DFT results

* Ag3F3O3W in R3: r2SCAN electron Fröhlich parameter αe 3.78, electron polaron binding energy 111 meV, effective mass of the electron polaron 1.5 m_0, Frohlich coupling strength for holes 10.0, average LO phonon energy 28 meV
* K2SrP4O12 in I-4, (100) surface, ending in O over half a plane of O, P, 3 O, P and O: r2SCAN occupied surface-state energy relative to the VBM 1.50 eV, average surface stress (fxx + fyy)/2 (positive in tension) -0.7 N/m
* AlSSi in R-3m: AFQMC on cohesion (against r2SCAN) AFQMC correction to the cohesive energy 0.09 eV atom⁻¹
* Ir4La2MgSn3 in P-4m2: r2SCAN g(EF) 0.58 per eV per atom